DFT results

Compound	Space group	System	Method	Result
C13H8Cl2O	C2/c	-	r2SCAN+rVV10	number of 3p electrons per chlorine atom in filled states 5.1; occupied Cl 3p band centre relative to the VBM -2.82 eV
TiRhPdCu	Pmmm	-	r²SCAN	ε″ (interband, 0.5 eV) 13; ε″ (interband, 0.75 eV) 16; ε″ (interband, 1 eV) 22; ε″ (interband, 1.25 eV) 34; ε″ (interband, 1.5 eV) 40; ε″ (interband, 2 eV) 60
GaSr<sub>2</sub>SbP(010) surface	P2<sub>1</sub>/m, No. 11	t<sub>film</sub> = 4.4 Å	HSE06	CBM depth below vacuum 3.30 eV
ZnNiO2	R-3m	-	r2SCAN+U	highest phonon frequency ω<sub>max</sub> 555 cm-1; highest LO phonon frequency at Γ 547 cm-1; centroid of the phonon DOS 296 cm-1; θ<sub>D</sub> (from mean phonon frequency) 568 K; widest phononic band gap 0 cm-1; zero-point energy (ZPE) 55.0 meV per atom